Simulation summary

formula  method  remark  lattice vibrational entropy at room temperature [k_B per atom]  zero-point vibrational energy (ZPVE) [meV/atom]
non-crystalline Ge₀.₄₄As₀.₂Te₀.₃₆  r2SCAN+rVV10  a learned potential made the glass  5.10  24.1
non-crystalline Si₀.₂₂B₀.₅₆O₀.₀₈H₀.₁₄ (ρ = 1.694 g/cm³)  r2SCAN+rVV10  a learned potential made the glass  1.35  123
non-crystalline Sb₀.₁₆S₀.₈₄  r2SCAN+rVV10  a learned potential made the glass  4.13  38.9
non-crystalline Al₀.₅₆Zr₀.₃₉Ta₀.₀₅O₁.₇₄  r2SCAN+rVV10  a learned potential made the glass  1.89  80.5
non-crystalline Zr₀.₆₉Mg₀.₃₁O₁.₆₉  r2SCAN+rVV10  a learned potential made the glass  2.18  69.0
non-crystalline Ge₀.₃₃As₀.₁₂Se₀.₅₅  r2SCAN+rVV10  a learned potential made the glass  4.76  27.9
amorphous Al54La31Si15 oxide  r2SCAN+rVV10  a learned potential made the glass  2.13  81.2
non-crystalline C-H (45 at.% H, balance C, ρ = 2.090 g/cm³)  r2SCAN+rVV10  a learned potential made the glass; the glass is under strong stress  0.506  240
non-crystalline Ag₀.₁₁Te₀.₈₉  r2SCAN+rVV10  a learned potential made the glass  6.25  15.6
non-crystalline Hf₀.₄₈Al₀.₄Zr₀.₁₂O₁.₈  r2SCAN+rVV10  a learned potential made the glass  2.09  76.0
a-Si$_{28.1}$Ge$_{3.4}$Ca$_{2.7}$O$_{65.8}$  r2SCAN+rVV10  a learned potential made the glass; the cells have voids  1.82  99.6
a-Fe₀.₇₁Hf₀.₁₄Co₀.₀₉Si₀.₀₆  DFT (r2SCAN)  a learned potential made the glass  3.72  35.6
non-crystalline silicon calcium oxynitride (Ca/(Si+Ca) = 0.28, N/(N+O) = 0.32)  r2SCAN+rVV10  a learned potential made the glass  1.76  96.1
non-crystalline Ta₀.₈Y₀.₁₄Zr₀.₀₆O₂.₃₃  r2SCAN+rVV10  a learned potential made the glass  2.45  70.8
amorphous Ge40As10Te43S7  r2SCAN+rVV10  a learned potential made the glass  5.16  24.1
non-crystalline hafnium aluminum oxynitride (Al/(Hf+Al) = 0.1, N/(N+O) = 0.14)  r2SCAN+rVV10  a learned potential made the glass  2.41  69.5
non-crystalline Ba₀.₃₇Zr₀.₃₂La₀.₃₁O₁.₄₈  r2SCAN+rVV10  a learned potential made the glass  3.18  51.4
a-Fe₀.₇₂Ta₀.₀₈B₀.₂  DFT (r2SCAN)  a learned potential made the glass  3.09  47.9
non-crystalline Ge₀.₂₅Te₀.₂₇S₀.₄₈  r2SCAN+rVV10  a learned potential made the glass  4.40  35.3
non-crystalline Ge₀.₁₅Sb₀.₁₈Se₀.₆₇  r2SCAN+rVV10  a learned potential made the glass  5.11  25.4
non-crystalline La₀.₃₂Lu₀.₃Al₀.₂Hf₀.₁₈O₁.₅₉  r2SCAN+rVV10  a learned potential made the glass  2.67  62.8
amorphous Ge56Ti44 oxide  r2SCAN+rVV10  a learned potential made the glass  2.20  77.6
a-Co₀.₇₃Hf₀.₀₆Si₀.₀₅B₀.₁₆  DFT (r2SCAN)  a learned potential made the glass  3.19  46.4
non-crystalline silicon calcium yttrium oxynitride (Ca/(Si+Ca+Y) = 0.17, Y/(Si+Ca+Y) = 0.11, N/(N+O) = 0.2)  r2SCAN+rVV10  a learned potential made the glass  1.79  95.2